DFT results

- AlNZr2 MAX phase: DFT (r2SCAN) total spin moment per formula unit 0.00 μB
- MoO3 (Pbcn): DFT (PBEsol) total magnetic moment 0.00 μB per formula unit
- O4SbY (P2/c): DFT (PBEsol) total spin moment 0.00 μB/formula unit
- C4H10Co2Cs2O12P4 (P2_1/c): r2SCAN+rVV10 total spin moment 0.00 μB per formula unit
- Ag3LaSb2 (P-3m1): r2SCAN+rVV10 net magnetic moment 0.00 μB per formula unit
- Ba5O9Sr2 (I4/mmm): DFT (r2SCAN) total spin moment 0.00 μB/formula unit
- CoTa8Te (P4/nmm): r2SCAN+rVV10 magnetic moment 1.15 μB/formula unit
- NaSbSn3Te5 (R3m): r2SCAN+rVV10 magnetic moment 0.00 μB per formula unit
- Cu2I4Mn (I-42m): r2SCAN+U+rVV10 M_tot per f.u. 0.00 μ_B
- CoF6Ge2 (C2/c): r2SCAN+U magnetic moment 3.00 μB per formula unit
- Pb2NiF6 (P-3m1): DFT (PBEsol) (remark: other calculations of this phase find no net moment) M_tot per f.u. 2.00 μ_B
- GaHf2Sb3 (P-4m2): r2SCAN+rVV10 magnetic moment 0.00 μB/formula unit
- Ba2LaCu3O6 (P4/mmm): DFT (r2SCAN) net moment 0.00 μB/formula unit
- Cr2O11Sb2 (R32): r2SCAN+U magnetic moment per formula unit 0.00 μB
- GaLi3O4Rb2 (Ibam): DFT (r2SCAN) total spin moment per formula unit 0.00 μB
- NPSr2Zn (P6_3/mmc): DFT (r2SCAN) total magnetic moment 0.00 μB/formula unit
- C15Hf10Ta6 (Im-3m): DFT (PBEsol) total magnetic moment per formula unit 0.00 μB
- In3NiY10 (P6_3/mmc): DFT (PBE) total magnetic moment 0.00 μB per formula unit
- Fe4O11Sr4 (Cmmm): r2SCAN+U net magnetic moment 0.00 μB/formula unit
- RbFeInF6 (Imma): PBE+U magnetic moment 0.00 μB/formula unit
- Sc2TiInO (P4/mmm): r2SCAN+D3(BJ) (remark: another spin order may be lower) net magnetic moment 1.39 μB per formula unit
- Ba4InC6H4 (P-3m1): r2SCAN+rVV10 (remark: the magnetic order is undecided) net magnetic moment 0.38 μB per formula unit
- Al2CoRh (P4/mmm): LDA (VWN) total spin moment per formula unit 0.00 μB
- Mn4Pb3Sc4Si (I4mm): r2SCAN+rVV10 (remark: another spin order may be lower) magnetic moment per formula unit 15.15 μB